* Sr3CaHf4O12 (Pm, No. 6), substitutional nitrogen on the oxygen site, growth environment most conducive to this defect, lattice site 2c (0.71, 0.29, 0.69): r2SCAN with HSE06 band edges (remark: further charges may be stable) formation energy with Fermi level in mid gap 1.44 eV
* Cd4TeSeS2 (I-42m, No. 121), selenium antisite on the sulfur site, in the growth regime where the defect forms most readily: r2SCAN+rVV10 with HSE06 band edges formation energy with Fermi level in mid gap -0.02 eV
* LaZn3As3 (Pnma, No. 62), lanthanum antisite on the zinc site, growth environment most conducive to this defect, lattice site 4c (0.05, 0.25, 0.77): r2SCAN with HSE06 band edges (remark: further charges may be stable) formation energy with Fermi level in mid gap 1.54 eV
* CdGaSbS (R3m, No. 160), antimony vacancy, in the growth regime where the defect forms most readily: r2SCAN+rVV10 with HSE06 band edges (remark: further charges may be stable) formation energy with Fermi level in mid gap 2.40 eV